DFT results

When tetragonal SnAl₂AgBa (space group I4mm) is calculated with r2SCAN meta-GGA (remark: metallic, and in good metals electrons carry most of the heat), the Pugh's ductility index (B/G) is 1.76, the longitudinal speed of sound is 4.11 km/s, the transverse sound velocity is 2.34 km/s, the mean sound speed is 2.60 km/s, the θ_Debye is 264 K and the glass limit of κ_lat is 0.57 W/m-K.
When triclinic Sn₂GeF₆ (space group P1̄) is calculated with r2SCAN meta-GGA, the Pugh's ductility index (B/G) is 1.72, the longitudinal speed of sound is 2.45 km/s, the transverse sound velocity is 1.40 km/s, the mean sound speed is 1.55 km/s, the θ_Debye is 177 K and the glass limit of κ_lat is 0.43 W/m-K.
We ran r2SCAN meta-GGA on PrOs2B2 (space group Fddd) (remark: metallic, and in good metals electrons carry most of the heat) and found that its Pugh's ductility index (B/G) is 3.08, its longitudinal speed of sound is 4.96 km/s, its transverse sound velocity is 2.36 km/s, its mean sound speed is 2.66 km/s, its θ_Debye is 319 K and its glass limit of κ_lat is 0.88 W/m-K.
When orthorhombic NaGe₂N₃ (space group Cmc2₁) is calculated with r2SCAN meta-GGA, the Pugh's ductility index (B/G) is 1.78, the longitudinal speed of sound is 7.47 km/s, the transverse sound velocity is 4.23 km/s, the mean sound speed is 4.71 km/s, the θ_Debye is 609 K and the glass limit of κ_lat is 1.7 W/m-K.
We ran r2SCAN meta-GGA on tetragonal ZnPd₄Fe (space group P4/mmm) (remark: metallic, and in good metals electrons carry most of the heat) and found that its Pugh's ductility index (B/G) is 3.23, its longitudinal speed of sound is 4.76 km/s, its transverse sound velocity is 2.23 km/s, its mean sound speed is 2.51 km/s, its θ_Debye is 308 K and its glass limit of κ_lat is 0.87 W/m-K.
When trigonal K₆OSe₂ (space group P3̄m1) is calculated with r2SCAN+rVV10, the Pugh's ductility index (B/G) is 1.61, the longitudinal speed of sound is 3.90 km/s, the transverse sound velocity is 2.27 km/s, the mean sound speed is 2.52 km/s, the θ_Debye is 247 K and the glass limit of κ_lat is 0.51 W/m-K.
When Cd5Te4S (space group R3m) is calculated with r2SCAN+rVV10, the Pugh's ductility index (B/G) is 3.27, the longitudinal speed of sound is 3.35 km/s, the transverse sound velocity is 1.56 km/s, the mean sound speed is 1.76 km/s, the θ_Debye is 164 K and the glass limit of κ_lat is 0.35 W/m-K.
When tetragonal PtMnZr₂ (space group P4/mmm) is calculated with r2SCAN meta-GGA (remark: metallic, and in good metals electrons carry most of the heat), the Pugh's ductility index (B/G) is 2.79, the longitudinal speed of sound is 4.29 km/s, the transverse sound velocity is 2.12 km/s, the mean sound speed is 2.38 km/s, the θ_Debye is 267 K and the glass limit of κ_lat is 0.68 W/m-K.
We ran r2SCAN+rVV10 on BaGa4Te7 (space group Pmn21) and found that its Pugh's ductility index (B/G) is 1.95, its longitudinal speed of sound is 2.70 km/s, its transverse sound velocity is 1.49 km/s, its mean sound speed is 1.66 km/s, its θ_Debye is 154 K and its glass limit of κ_lat is 0.31 W/m-K.
When Hf3Zr3GaSb2 (space group P-62m) is calculated with r2SCAN meta-GGA (remark: metallic, and in good metals electrons carry most of the heat), the Pugh's ductility index (B/G) is 1.83, the longitudinal speed of sound is 4.71 km/s, the transverse sound velocity is 2.65 km/s, the mean sound speed is 2.94 km/s, the θ_Debye is 315 K and the glass limit of κ_lat is 0.72 W/m-K.
When tetragonal CdAg₂GeTe₄ (space group I4̄) is calculated with r2SCAN+rVV10, the Pugh's ductility index (B/G) is 3.38, the longitudinal speed of sound is 3.28 km/s, the transverse sound velocity is 1.51 km/s, the mean sound speed is 1.70 km/s, the θ_Debye is 160 K and the glass limit of κ_lat is 0.35 W/m-K.
We ran r2SCAN+U on Ba5Cr3O12F (space group P63) and found that its Pugh's ductility index (B/G) is 2.40, its longitudinal speed of sound is 4.58 km/s, its transverse sound velocity is 2.37 km/s, its mean sound speed is 2.65 km/s, its θ_Debye is 304 K and its glass limit of κ_lat is 0.77 W/m-K.
When Ti5TaC5 (space group C2/m) is calculated with r2SCAN meta-GGA (remark: metallic, and in good metals electrons carry most of the heat), the Pugh's ductility index (B/G) is 1.39, the longitudinal speed of sound is 8.54 km/s, the transverse sound velocity is 5.18 km/s, the mean sound speed is 5.72 km/s, the θ_Debye is 760 K and the glass limit of κ_lat is 2.1 W/m-K.
We ran r2SCAN meta-GGA on Nb2O(PO4)2 (space group Cmce) and found that its Pugh's ductility index (B/G) is 2.37, its longitudinal speed of sound is 8.10 km/s, its transverse sound velocity is 4.21 km/s, its mean sound speed is 4.71 km/s, its θ_Debye is 602 K and its glass limit of κ_lat is 1.7 W/m-K.
When Co5Si (space group Cmmm) is calculated with r2SCAN meta-GGA (remark: metallic, and in good metals electrons carry most of the heat), the Pugh's ductility index (B/G) is 2.00, the longitudinal speed of sound is 6.52 km/s, the transverse sound velocity is 3.57 km/s, the mean sound speed is 3.98 km/s, the θ_Debye is 536 K and the glass limit of κ_lat is 1.6 W/m-K.
We ran r2SCAN meta-GGA on rhombohedral CoFe₆Mn (space group R3̄m) (remark: metallic, and in good metals electrons carry most of the heat) and found that its Pugh's ductility index (B/G) is 1.83, its longitudinal speed of sound is 6.08 km/s, its transverse sound velocity is 3.42 km/s, its mean sound speed is 3.80 km/s, its θ_Debye is 495 K and its glass limit of κ_lat is 1.4 W/m-K.